Computed values

Pt2Si3C3Sn2 (space group P3m1) by rVV10 => cell volume 154.9 Å³, number of atoms in the cell 10
SnMgSe2 (space group R-3m) by PBEsol => cell volume (hexagonal axes, 12 atoms) 283.6 Å³
Cs4BeGa3Ti3O16As (space group P1) by HSE06 => cell volume (Z = 1) 506.0 Å³, volume per atom 18.07 Å³
Ni2Bi3Sb3O14 (space group C2) by r2SCAN+U => cell volume (44 atoms) 569.4 Å³, volume per atom 12.94 Å³
Bi2SnPb (space group R3m) by revPBE+D3(BJ) => cell volume (hexagonal axes) 381.3 Å³, number of atoms in the cell 12
CrO3 (space group P-1) by r2SCAN+rVV10 => cell volume (Z = 4) 196.0 Å³
GaRh3 (space group I4/mmm) by PET-OMat-S (machine-learned potential) => cell volume (Z = 2) 113.1 Å³, volume per atom 14.13 Å³
LaAuS (space group C2/m) by r2SCAN+rVV10 => cell volume 1187 Å³, number of atoms in the cell 48
CsC2O2 (space group C2/m) by PBEsol => cell volume (20 atoms) 374.0 Å³, volume per atom 18.70 Å³
OsLu2Li (space group Fm-3m) by r2SCAN => cell volume 307.0 Å³, number of atoms in the cell 16
CuPd3Fe (space group Cmcm) by PET-OMat-S (machine-learned potential) => cell volume (Z = 4) 282.5 Å³
ordered Ba0.5Sr0.25Ca0.25 (space group P4mm) by r2SCAN+SOC => cell volume (4 atoms) 228.5 Å³, volume per atom 57.13 Å³
Nb2MnO6 (space group P42/mnm) by r2SCAN+U => cell volume 212.4 Å³, number of formula units Z 2, volume per atom 11.80 Å³
PbLi2F6 (space group P-31m) by LDA+U => cell volume 96.93 Å³, number of formula units Z 1
BaPdNiZn (space group R3m) by r2SCAN => cell volume (hexagonal axes) 267.8 Å³, number of formula units Z 3
Pt3Te2 (space group R32) by PBEsol => cell volume (hexagonal axes, 15 atoms) 311.9 Å³
Na3KF4 (space group Pm-3m) by PET-OMAD-S (machine-learned potential) => cell volume 116.3 Å³, number of formula units Z 1, volume per atom 14.53 Å³
KNa2AuSe2 (space group Pnnm) by HSE06 => cell volume (Z = 2) 331.0 Å³
WMoReSe9 (space group P3m1) by rSCAN => cell volume 369.6 Å³, number of formula units Z 1
Ca2CN2O (space group R-3m) by HSE06 => cell volume (hexagonal axes, Z = 3) 253.8 Å³
ordered Mg0.5Zn0.5O (space group Pmn21) by PET-MAD-S 1.6 (machine-learned potential) => cell volume (8 atoms) 94.44 Å³
Co10RhPd5 (space group C222) by PBEsol => cell volume (Z = 2) 386.2 Å³
TiHfCl6 (space group P-31m) by rev-vdW-DF2 => cell volume 197.0 Å³, number of formula units Z 1
LiRbH2BrCl3 (space group P1) by HSE06 => cell volume (Z = 1) 204.5 Å³
ordered NaBr0.2I0.8 (space group I4/mmm) by PBEsol => cell volume 631.8 Å³, number of atoms in the cell 20
InAuPd2 (space group P4/mmm) by SCAN+rVV10 => cell volume 64.89 Å³, number of atoms in the cell 4, volume per atom 16.22 Å³
Mo2UO8 (space group Pban) by r2SCAN => cell volume (Z = 4) 609.8 Å³
ordered Ga0.5Al0.5As (space group P-4m2) by r2SCAN => cell volume 182.5 Å³, number of atoms in the cell 8
Bi2O2IBr (space group P4/nmm) by HSE06+D3 => cell volume (12 atoms) 258.7 Å³
TiScTe (space group Pnma) by r2SCAN+rVV10 => cell volume 245.0 Å³, number of formula units Z 4
Cu2NiNb (space group P4mm) by HISS => cell volume 51.86 Å³, number of atoms in the cell 4, volume per atom 12.97 Å³
NaNSe2 (space group Imm2) by PBE => cell volume 232.2 Å³, number of formula units Z 2